Formula; Symmetry; Case; Method; Result
monoclinic Ti₂ScO₅; C2/c; wavelength: 633, thickness: 10; PBEsol; "lowest of the three principal plasma energies 1.38 eV; intermediate principal plasma energy normalized to the largest 0.84; optical transmission window width above the lowest-energy plasmon 0.29 eV; R at 633 nm 10 %; −ε′/ε″ (633 nm) 0.00; CIE 1976 lightness (L*) 42"
tetragonal Bi₂SrKO₆; I4̄2m; -; r2SCAN; "lowest of the three principal plasma energies 3.40 eV; intermediate principal plasma energy normalized to the largest 0.88; solar absorptance of a flat surface 62 %; visible light transmittance of a film 10 nm thick 79 %; −ε′/ε″ (633 nm) 0.00; R at 633 nm 10 %"
monoclinic ZrCa₄N₃; P2₁/m; wavelength: 633, thickness: 10; r2SCAN; "lowest of the three principal plasma energies 0.47 eV; intermediate principal plasma energy normalized to the largest 0.65; optical transmission window width above the lowest-energy plasmon 0.00 eV; R at 633 nm 19 %; −ε′/ε″ (633 nm) 0.00; CIE 1976 lightness (L*) 51"
tetragonal Th₄Ca₂P₅; I4/mmm; -; r2SCAN; "lowest of the three principal plasma energies 1.00 eV; intermediate principal plasma energy normalized to the largest 1; solar absorptance of a flat surface 54 %; visible light transmittance of a film 200 nm thick 3 %; −ε′/ε″ (555 nm) 0.00; R at 555 nm 21 %"
Ba4Bi3O11; Amm2; -; r2SCAN; "lowest of the three principal plasma energies 0.30 eV; intermediate principal plasma energy normalized to the largest 0.98; solar absorptance of a flat surface 82 %; visible light transmittance of a film 10 nm thick 75 %; −ε′/ε″ (633 nm) 0.00; R at 633 nm 16 %"
tetragonal titanium(III) oxyfluoride; P4/mmm; wavelength: 633, thickness: 10; r2SCAN; "lowest of the three principal plasma energies 3.62 eV; intermediate principal plasma energy normalized to the largest 1; optical transmission window width above the lowest-energy plasmon 2.10 eV; R at 633 nm 71 %; −ε′/ε″ (633 nm) 6.53; CIE 1976 lightness (L*) 79"
CaSc4Se4I2; P-3m1; -; r²SCAN+rVV10; "lowest of the three principal plasma energies 0.35 eV; intermediate principal plasma energy normalized to the largest 1; solar absorptance of a flat surface 55 %; visible light transmittance of a film 200 nm thick 2 %; −ε′/ε″ (555 nm) 0.04; R at 555 nm 20 %"
SrCaVMoO6; P21; wavelength: 633, thickness: 10; r2SCAN; "lowest of the three principal plasma energies 0.19 eV; intermediate principal plasma energy normalized to the largest 0.88; optical transmission window width above the lowest-energy plasmon 1.37 eV; R at 633 nm 32 %; −ε′/ε″ (633 nm) 0.66; CIE 1976 lightness (L*) 42"